| formula | space group | case | functional | remark | result |
|---|---|---|---|---|---|
| Mo2SSe2Te | R3m | -2.4% biaxial strain in the (0001) plane | MACE-MPA-0+D3(BJ) (machine-learned potential) | - | energy relative to the unstrained cell 14.27 meV/atom; mean in-plane stress, positive in tension -4.942 GPa |
| CdHgAsBr | Pmma | 2D slab, layer count 1 | HSE06+D3 | - | cleavage energy 0.3 J/m2 |
| Ni2Co(PO4)2 | P21 | at 600 K | r2SCAN+U | - | cubic forces at classical thermal displacements percent of harmonic 19; four phonon percent of heat carrying phonons scattering 9; tunnelling percent of conductivity 18 |
| La$_{2}$Pd$_{4}$Cu$_{3}$(131) | Cmce | - | DFT-r2SCAN | - | surface energy 1.2 J/m2 |
| TiTaC$_{2}$(10$\bar{1}$4) | R$\bar{3}$m | - | DFT-r2SCAN | - | adsorption energy of whole NH3 in r2SCAN -0.85 eV |
| Tl3Cu2NiBr9 | P-3m1 | - | r2SCAN+U+rVV10 | - | plasma frequency 1.74 eV; rms Fermi velocity 3.50 ×10⁵ m/s; resistivity times mean free path 63.5 ×10⁻¹⁶ Ω m²; lowest plasma frequency 1.68 eV; highest plasma frequency 1.77 eV; resistivity times mean free path along best axis 61.6 ×10⁻¹⁶ Ω m² |
| B19 VPt | - | at 300 kelvin | DFT-r2SCAN | metallic, and in good metals electrons carry most of the heat; the lattice part leaves out scattering by electrons, so may be too high | electronic thermal conductivity by Wiedemann Franz at 300 K 27 W/(m K); lattice thermal conductivity (a) 12 W/(m K); lattice thermal conductivity (b) 28 W/(m K); lattice thermal conductivity (c) 10 W/(m K) |
| La$_{3}$AlSn | C2/m | - | DFT-r2SCAN | - | states at the Fermi level 0.55 per eV per atom |
| BaCaN | P3m1 | - | r2SCAN+rVV10 | - | nearest neighbours (Ca–N) 2.49 Å; nearest neighbours (Ba–N) 2.66 Å |
| Zn24S23 | Pm | - | DFT-r2SCAN | - | volume 20 Å³/atom |
| Ca$_{2}$MgO$_{3}$ | P$\bar{3}$m1 | - | DFT-HSE06 | - | calculated band gap 5.7 eV |
| Cs4EuMg3F12 | R-3m | - | DFT-r2SCAN | - | electrons per atom (filled shells, Cs 5p) 5.9; band centre from the valence band top (filled shells, Cs 5p) -11.04 eV; electrons per atom (filled shells, Eu 5d) 0.7; band centre from the valence band top (filled shells, Eu 5d) -8.40 eV; electrons per atom (filled shells, Eu 4f) 7.0; band centre from the valence band top (filled shells, Eu 4f) -0.06 eV |
| glassy (Al$_{2}$O$_{3}$)$_{0.383}$(SiO$_{2}$)$_{0.316}$(Li$_{2}$O)$_{0.12}$(ZnO)$_{0.18}$ | - | - | r2SCAN with HSE06's shift | a learned potential made the glass | calculated Tauc gap 4.982 eV; refractive index at 633 nm 1.628 |
| glassy (Y$_{2}$O$_{3}$)$_{0.613}$(ZrO$_{2}$)$_{0.274}$(SiO$_{2}$)$_{0.113}$ | - | - | r2SCAN+rVV10 | a learned potential made the glass | mean Born charge (O) -2.40 e; mean Born charge (Si) 3.23 e; mean Born charge (Y) 3.75 e; mean Born charge (Zr) 4.74 e |
| Ti$_{2}$RhIrAs$_{2}$ | Pm | V$_{As}$, on the 1b lattice site at 0.12, 0.5, 0.88 | DFT-HSE06 | further charges may be stable | transition level above valence band (-2/-3) 1.37 eV; transition level below conduction band (-2/-3) 0.36 eV |
| NaCl-type lutetium bismuthide | - | p-type transport | r2SCAN+SOC | The undoped crystal's own electrons and holes change the coefficient by 10 μV/K or more up to 10²¹ per cm³ at 300 K, up to 10²¹ at 600 K and up to 10²¹ at 900 K, and the second set's often at heavier doping and lower temperature too. Those values, of which some even have their sign reversed, hang on the overlap, and on giving electrons and holes the same relaxation time. r2SCAN can close a real gap. HSE06 gives these bands no gap | Seebeck coefficient at 600 K (doping 1e+18 per cm³) -12 μV/K; Seebeck coefficient at 600 K (doping 1e+19 per cm³) -12 μV/K; Seebeck coefficient at 600 K (doping 1e+20 per cm³) -12 μV/K; Seebeck coefficient at 600 K (doping 1e+21 per cm³) -3 μV/K |